Computed values

Compound	Symmetry	Theory	ΔH_mix relative to AlB2As3 (P3m1) and AlB2P3 (P3m1) [meV atom⁻¹]
Al2B4As3P3	Cm	DFT-r2SCAN	8.110